When TaRuNi4 (space group F-43m, no. 216) is calculated with PBEsol+DMFT, the Sommerfeld coefficient is 53.454 mJ/(mol K²). We ran PBEsol+DMFT on W3Cr (space group Fm-3m, no. 225) and found that its Sommerfeld coefficient is 7.032 mJ/(mol K²). We ran PBEsol+DMFT on Sc3Pd2Mg (space group P4/mmm, no. 123) and found that its Sommerfeld coefficient is 9.198 mJ/(mol K²). We ran PBEsol+DMFT on YNi4Cu (space group F-43m) and found that its Sommerfeld coefficient is 34.458 mJ/(mol K²).